DFT results

Cd2ZnS3 [P63mc] was studied in r2SCAN, where its unit cell volume (Z = 2) equals 280.7 Å³ and its volume per atom equals 23.39 Å³.